[PBE0] EuHCl (P4/nmm), -1% uniaxial deformation along [110]: largest on-site spin moment = 6.812 μ_B